Compound & Symmetry & Functional & Result \\
\hline
NiZrGeAs & P4/nmm & DFT-PBEsol & unit-cell volume (8 atoms) 125.6 Å³ \\
Nb$_3$VC$_2$N$_2$ & P-6m2 & PET-MAD-S 1.6 (machine-learned potential) & conventional cell volume 98.30 Å³; number of atoms in the cell 8; volume per atom 12.29 Å³ \\
lapieite (CuNiSbS$_3$) & - & DFT-PBEsol & unit-cell volume (24 atoms) 427.8 Å³ \\
SnSi4O9 & C2 & MACE-MPA-0 (machine-learned potential) & unit cell volume 321.4 Å³; number of formula units Z 2 \\
MnAlO$_4$ & I4$_1$md & r²SCAN+U & cell volume V (24 atoms) 219.4 Å³; volume per atom 9.140 Å³ \\
In2SbAs & P-4m2 & HSE06+D3 & unit cell volume (4 atoms) 121.1 Å³ \\
KCu4Se3 & P4/mmm & r²SCAN+rVV10 & cell volume (8 atoms) 151.8 Å³; volume per atom 18.97 Å³ \\
WCu$_3$ & I4/mmm & EAM (force field) & cell volume V (8 atoms) 106.5 Å³ \\